First-principles data

Within SevenNet-0 (machine-learned potential), Ge3SiO8 in C2 is found to have a unit cell volume of 373.5 Å³ and a number of atoms in the cell of 24. Within RPBE, Cs₂ZnGe₃Se₈ in No. 19 (remark: it relaxed far from the starting structure) is found to have a unit cell volume (56 atoms) of 2172 Å³ and a volume per atom of 38.78 Å³. Cd4Zn2S3Se3 in P3m1 was studied in PET-OMat-S (machine-learned potential), where its unit cell volume equals 311.0 Å³ and its number of formula units Z equals 1. Within MACE-MPA-0 (machine-learned potential), La₂NiRhGe₆ in No. 38 is found to have a unit cell volume of 395.0 Å³, a number of atoms in the cell of 20 and a volume per atom of 19.75 Å³. PdAuIn₄ in No. 123 was studied in PET-OMat-S (machine-learned potential), where its unit cell volume (6 atoms) equals 141.5 Å³. Mn₈Si₃Sb₃ in No. 42 was studied in r²SCAN, where its unit cell volume equals 930.2 Å³ and its number of formula units Z equals 4. Ge₂CdBi₂ in No. 139 was studied in PBEsol+SOC, where its unit cell volume (10 atoms) equals 252.1 Å³. antifluorite dilithium selenide was studied in rSCAN, where its unit cell volume (Z = 4) equals 215.8 Å³. Ag3Sn in Pm-3m was studied in PET-MAD-S 1.6 (machine-learned potential), where its unit cell volume equals 75.98 Å³ and its number of atoms in the cell equals 4. Within PBE, ordered In₀.₅Al₀.₅P₀.₅As₀.₅ in No. 25 is found to have a unit cell volume (4 atoms) of 99.15 Å³ and a volume per atom of 24.79 Å³. Within r²SCAN, α2-Ti₃Ga is found to have a unit cell volume of 129.3 Å³ and a number of formula units Z of 2. Within PBEsol, Bi₄PO₄Cl in No. 12 is found to have a unit cell volume of 364.1 Å³ and a number of formula units Z of 2. stolzite (lead tungsten oxide) was studied in r2SCANh, where its unit cell volume equals 359.8 Å³ and its number of formula units Z equals 4. Mg2Zn3S3Se2 in Cm was studied in r2SCAN+D4, where its unit cell volume equals 435.5 Å³ and its number of atoms in the cell equals 20. Within PBEsol+D3(BJ), Rb₂BeO₂ in No. 139 is found to have a unit cell volume of 196.6 Å³, a number of atoms in the cell of 10 and a volume per atom of 19.66 Å³. B20 iron monosilicide was studied in r2SCAN+rVV10, where its unit cell volume (Z = 4) equals 87.12 Å³ and its volume per atom equals 10.89 Å³. NaLiAu in Pnma was studied in PBE, where its unit cell volume equals 254.9 Å³, its number of formula units Z equals 4 and its volume per atom equals 21.24 Å³. MnZrF6 in Imma was studied in r²SCAN, where its unit cell volume (Z = 4) equals 698.2 Å³ and its volume per atom equals 21.82 Å³. Within PBEsol, at 300 K with vibrations, on the crystal relaxed again in that, α-lithium iridate is found to have a unit cell volume (24 atoms) of 217.9 Å³. Within PET-OMat-S (machine-learned potential), BaCaAgAuBi₂ in No. 12 is found to have a unit cell volume of 729.3 Å³, a number of atoms in the cell of 24 and a volume per atom of 30.39 Å³. Sr₂Pd₈P in No. 38 was studied in r²SCAN, where its unit cell volume equals 409.4 Å³ and its number of formula units Z equals 2. SrVO₃ in No. 11 was studied in r2SCAN+D3(BJ)-ATM, where its unit cell volume (Z = 2) equals 149.8 Å³. lanthanum ditelluride (LaTe₂) in No. 12 was studied in PET-OMAD-S (machine-learned potential), where its unit cell volume equals 430.1 Å³ and its number of atoms in the cell equals 12. Cr₃TeSe₂ in No. 166 was studied in r2SCAN+rVV10, where its unit cell volume (hexagonal axes) equals 365.9 Å³ and its number of atoms in the cell equals 18.